ZnTe in F-43m, -1.5% biaxial strain in the (001) plane / Stillinger-Weber (force field) / energy relative to the unstrained cell 2.776 meV/atom / mean in-plane stress, positive in tension -1.061 GPa
scheelite-type strontium tungsten oxide, ε_biax = -4.5% in the (001) plane / r2SCAN (remark: doubtful) / energy relative to the unstrained cell 33.29 meV/atom
ordered Si₀.₅Ge₀.₂₅Sn₀.₂₅ in P-4m2, ε_biax = +2% in the (001) plane / PBEsol / energy relative to the unstrained cell 6.707 meV/atom / mean in-plane stress, positive in tension 2.197 GPa
B1 strontium monoxide, ε_biax = -1% in the (001) plane / PBE / energy relative to the unstrained cell 2.040 meV/atom / mean in-plane stress, positive in tension -1.905 GPa
Pt in Fm-3m, +4.5% uniaxial strain along [110], other dimensions held / GFN1-xTB (tight binding) / energy relative to the unstrained cell 17.01 meV/atom / uniaxial stress, positive in tension 6.439 GPa
potassium metatantalate in Pm-3m, ε_biax = +0.75% in the (001) plane / PBEsol / energy relative to the unstrained cell 2.006 meV/atom / mean in-plane stress, positive in tension 3.634 GPa
α-diplatinum silicide, ε_biax = -1% in the (001) plane / MACE-MPA-0 (machine-learned potential) (remark: doubtful) / energy relative to the unstrained cell 1.805 meV/atom / mean in-plane stress, positive in tension -1.790 GPa
SnSi₅ in I-4m2, ε_biax = -3% in the (001) plane / PBEsol / energy relative to the unstrained cell 19.17 meV/atom / mean in-plane stress, positive in tension -4.744 GPa
Mo in Im-3m, +1.5% shear strain between [001] and [110] / PBEsol (remark: doubtful) / energy relative to the unstrained cell 1.319 meV/atom
SrZn₂Sb₂ in P-3m1, ε_biax = +4.5% in the (0001) plane / PET-OMAD-S (machine-learned potential) / energy relative to the unstrained cell 25.07 meV/atom / mean in-plane stress, positive in tension 3.136 GPa
AlBP₂ in P-4m2, ε_biax = -0.75% in the (110) plane / PET-OMat-S (machine-learned potential) / energy relative to the unstrained cell 1.188 meV/atom / mean in-plane stress, positive in tension -1.592 GPa
cubic barium difluoride, ε_biax = -3% in the (111) plane / PBEsol / energy relative to the unstrained cell 12.19 meV/atom / mean in-plane stress, positive in tension -3.265 GPa